First-principles data

Nb₃Sn(100) on top of La₂Sn₂O₇(100) by r2SCAN+rVV10 => minimum atom–atom distance between film and substrate 1.89 Å
AlGa₃N₄(010) [wurtzite (11-20)] on top of Cu₃VS₄(100) by r2SCAN+rVV10 => minimum atom–atom distance between film and substrate 1.89 Å
SiO₂(100) (P4₁2₁2) on top of CuGaSe₂(101) by r2SCAN+rVV10 => minimum atom–atom distance between film and substrate 1.82 Å
TlBr(110) on top of Si₂N₂O(100) by r2SCAN+rVV10 => minimum atom–atom distance between film and substrate 2.21 Å
BaTiSi₃O₉(0001) on top of Ba₂ZnN₂(110) by r2SCAN+rVV10 => minimum atom–atom distance between film and substrate 1.67 Å, interface dipole Δ 2.38 eV
Pb(110) on top of InGaAs₂(100) [zincblende (110)] by r2SCAN+rVV10 => minimum atom–atom distance between film and substrate 2.81 Å, interface dipole Δ -0.78 eV
Ti₂InN(0001) on top of SrP(10-10) by r2SCAN+rVV10 => minimum atom–atom distance between film and substrate 2.54 Å, interface dipole Δ 2.53 eV
FeAl₃Si₂(001) on top of CdZnTe₂(112) [zincblende (110)], coincidence cell 4 by r2SCAN+rVV10 => minimum atom–atom distance between film and substrate 2.37 Å, interface dipole Δ 0.286 eV
P213 CoSi(111) on Cmcm BaPdS2(110) by r2SCAN+rVV10 => minimum atom–atom distance between film and substrate 2.17 Å, interface dipole Δ 1.94 eV
P-3m1 HfTe2(0001) on P42/mnm SnO2(110) by r2SCAN+rVV10 => minimum atom–atom distance between film and substrate 3.01 Å, interface dipole Δ -1.21 eV
Ta₂C(01-11) on top of MnO₂(100) by r2SCAN+rVV10 => minimum atom–atom distance between film and substrate 1.99 Å, interface dipole Δ -2.45 eV
Mo(110) on top of Bi₂Al₄O₉(010), coincidence cell 2 by r2SCAN+rVV10 => minimum atom–atom distance between film and substrate 2.07 Å, interface dipole Δ 0.875 eV